{"formula": "ordered Ta0.5Nb0.5Mo2", "sg": "Cmmm, orthorhombic", "xc": "r²SCAN", "Re(ε) at 633 nm": -0.23, "dielectric loss factor ε″ at 633 nm wavelength": 25}
{"formula": "LaPd4Au2", "sg": "I4/mmm, tetragonal", "xc": "r²SCAN", "Re(ε) at 633 nm": -2.0, "dielectric loss factor ε″ at 633 nm wavelength": 19}
{"formula": "NdNi2As2", "sg": "P4/nmm, tetragonal", "xc": "r²SCAN", "Re(ε) at 633 nm": 2.6, "dielectric loss factor ε″ at 633 nm wavelength": 17}
{"formula": "LaPtCuSn2", "sg": "I-4m2, tetragonal", "xc": "r²SCAN", "Re(ε) at 633 nm": 1.6, "dielectric loss factor ε″ at 633 nm wavelength": 15}